Calculated properties

Task: estimate the DFT-r2SCAN result for Ca2Rh3Ir2B4 [Fmmm].
Answer: E_hull 52 meV atom⁻¹, atomisation energy per atom 6.09 eV atom⁻¹, DOS at EF 0.36 per eV per atom, bare linear specific-heat coefficient γb 9.5 mJ/(mol K²), mass per unit volume 8.97 g/cm^3 and ΔEf with SOC -0.670 eV atom⁻¹

Q: What does r2SCAN+rVV10 give for trigonal K3Cu2PdBr9 [P-3m1]?
A: The E_hull is 16 meV atom⁻¹, the atomisation energy per atom is 2.95 eV atom⁻¹, the DOS at EF is 0.26 per eV per atom, the bare linear specific-heat coefficient γb is 9.3 mJ/(mol K²) and the mass per unit volume is 4.46 g/cm^3.

Task: estimate the DFT-r2SCAN result for YPt2B2C [I4/mmm].
Answer: E_hull 62 meV atom⁻¹, atomisation energy per atom 6.61 eV atom⁻¹, DOS at EF 0.37 per eV per atom, bare linear specific-heat coefficient γb 5.28 mJ/(mol K²), mass per unit volume 11.05 g/cm^3 and ΔEf with SOC -0.688 eV atom⁻¹

Q: What does DFT-r2SCAN give for Ba5Rh2 [C2/c]?
A: The E_hull is 44 meV atom⁻¹, the atomisation energy per atom is 3.19 eV atom⁻¹, the DOS at EF is 0.68 per eV per atom, the bare linear specific-heat coefficient γb is 11.27 mJ/(mol K²) and the mass per unit volume is 5.41 g/cm^3.

Task: estimate the r2SCAN+rVV10 result for Ba6S5 [C2/m].
Answer: E_hull 29 meV atom⁻¹, atomisation energy per atom 4.81 eV atom⁻¹, DOS at EF 0.37 per eV per atom, bare linear specific-heat coefficient γb 9.7 mJ/(mol K²) and mass per unit volume 4.21 g/cm^3

Task: estimate the DFT-r2SCAN result for CaRuPtGe2 [I-4m2].
Answer: E_hull 0.0 meV atom⁻¹, atomisation energy per atom 5.10 eV atom⁻¹, DOS at EF 0.28 per eV per atom, bare linear specific-heat coefficient γb 3.35 mJ/(mol K²), mass per unit volume 8.81 g/cm^3 and ΔEf with SOC -0.726 eV atom⁻¹

Task: estimate the DFT-r2SCAN result for orthorhombic Sr2PtAgSn2 [Pmc21].
Answer: E_hull 38 meV atom⁻¹, atomisation energy per atom 3.83 eV atom⁻¹, DOS at EF 0.49 per eV per atom, bare linear specific-heat coefficient γb 6.96 mJ/(mol K²), mass per unit volume 7.70 g/cm^3 and ΔEf with SOC -0.709 eV atom⁻¹

Q: What does DFT-r2SCAN give for orthorhombic MoMnNi2P4 [Pmm2]?
A: The E_hull is 54 meV atom⁻¹, the atomisation energy per atom is 4.49 eV atom⁻¹, the DOS at EF is 0.28 per eV per atom, the bare linear specific-heat coefficient γb is 5.36 mJ/(mol K²) and the mass per unit volume is 6.27 g/cm^3.